Simulation summary

rock salt sodium fluoride in Fm-3m, uniaxial strain ε = -1% along [111] by DFT (PBEsol) → length of lattice vector a 4.639 Å, volumetric mass density 2.794 g cm⁻³, average nearest-neighbor distance ⟨dNN⟩ 2.319 Å, shortest Na nearest-neighbour distance 2.319 Å, maximum distance from Na to its first-shell neighbors 2.319 Å, ⟨ε⊥⟩ 0.275 %; vs experiment: unstrained NaF (rock salt, Fm-3m): a = 4.629 Å; unstrained NaF (villiaumite, cubic, Fm-3m): density 2.79 g/cm³
rhombohedral NaThS₂ in R-3m by DFT (r2SCAN) → ΔHf -1.87 eV atom⁻¹
Ba2LuBiO6 in R-3 by hybrid DFT (HSE06) → calculated band-gap energy 3.57 eV
K2P4S11 in P1 by r2SCAN+rVV10 → cell volume per atom 23.8 Å^3/atom
vacancy-ordered double perovskite Rb2PdBr6 in Fm-3m by r2SCAN+rVV10 → volumetric mass density 4.59 g cm⁻³, energy above the convex hull of competing phases -82 meV per atom, cohesion energy 2.82 eV atom⁻¹
cubic lithium sulfide, shear strain of +4.5% between the [110] and [001] directions by SCAN → calculated Eg (direct) 4.793 eV
half-Heusler TiNiGe by DFT (PBEsol) → volumetric mass density 6.807 g cm⁻³, average nearest-neighbor distance ⟨dNN⟩ 2.421 Å, length of lattice vector a 5.592 Å, mean distance d_avg of the 4 nearest atoms from the Ge site 2.421 Å; vs experiment: TiNiGe (NiTiSi type, Pnma): density 7.11 g/cm³ (293 K, X-ray density, X-ray diffraction)
D022 titanium trialuminide in I4/mmm, uniaxial strain ε = +1.6% along [001] by PET-MAD-S 1.6 (machine-learned potential) → softest optical mode frequency at q = 0 (negative if unstable) 197.2 cm-1